* Ba5TeS4 [P6_3/mmc, No. 194]: r²SCAN+rVV10 unit cell volume (20 atoms) 693.4 Å³, volume per atom 34.67 Å³
* NaNi4F13 [I-4, No. 82]: PBE+U unit cell volume (Z = 2) 408.2 Å³
* BaYMn4P4 [P4/mmm, No. 123]: HSE06 (remark: doubtful) unit cell volume (10 atoms) 198.4 Å³
* Ag2PdAl [F-43m]: r2SCAN unit cell volume (Z = 4) 253.0 Å³
* AuCuIn2 [P-6m2, No. 187]: HISS unit cell volume 77.47 Å³, number of atoms in the cell 4
* Li2CdGeSe2Te2 [Ama2, No. 40]: PET-OMAD-S+D3(BJ) (machine-learned potential) unit cell volume 829.5 Å³, number of formula units Z 4, volume per atom 25.92 Å³
* KAgPbN2 [P-4m2, No. 115]: PET-MAD-S 1.6 (machine-learned potential) unit cell volume (5 atoms) 108.7 Å³
* lanarkite-type Pb2MoO5: r2SCAN unit cell volume (32 atoms) 559.7 Å³, volume per atom 17.49 Å³
* Ir2Al8Ge [C2/m, No. 12]: r2SCAN unit cell volume (Z = 2) 341.7 Å³
* zinc-blende CdO: PBEsol unit cell volume 130.1 Å³, number of atoms in the cell 8, volume per atom 16.26 Å³
* kesterite Cu2CdGeS4 [I-4, No. 82]: HSE06 unit cell volume (16 atoms) 323.3 Å³
* Hg2SeTe [Pmn2_1, No. 31]: PBEsol unit cell volume 253.6 Å³, number of atoms in the cell 8, volume per atom 31.70 Å³
* WRuRhPt [Pmmm]: PET-OMAD-S (machine-learned potential) unit cell volume 56.78 Å³, number of formula units Z 1, volume per atom 14.20 Å³
* AlN [P6_3/mmc, No. 194]: LDA unit cell volume 59.44 Å³, number of atoms in the cell 4
* B19 MoIr: revTPSS unit cell volume (4 atoms) 58.20 Å³
* TaNbCr4 [F-43m]: r2SCAN unit cell volume (24 atoms) 329.0 Å³, volume per atom 13.71 Å³
* Mg2PtSn [Cmc2_1, No. 36]: r2SCAN unit cell volume (Z = 4) 319.3 Å³
* PuSi2 [P6/mmm, No. 191]: LDA (remark: not the ground state) unit cell volume (3 atoms) 51.94 Å³
* Ga4P3Sb [I-42m, No. 121]: AM05 unit cell volume 359.5 Å³, number of formula units Z 2, volume per atom 22.47 Å³
* SrCa2LaRh [P4/mmm, No. 123]: LDA unit cell volume 169.1 Å³, number of atoms in the cell 5, volume per atom 33.82 Å³
* ScCu2 [P6/mmm, No. 191]: r2SCAN unit cell volume (3 atoms) 46.47 Å³
* Cs2TaNbN4 [I-4, No. 82]: r2SCAN unit cell volume (16 atoms) 340.0 Å³, volume per atom 21.25 Å³
* Hf2Nb2PdIn [Pm, No. 6]: PET-OMat-S (machine-learned potential) unit cell volume (Z = 1) 116.2 Å³, volume per atom 19.36 Å³
* Al4Te3S [Pm-3m, No. 221]: r2SCAN unit cell volume 185.6 Å³, number of atoms in the cell 8, volume per atom 23.20 Å³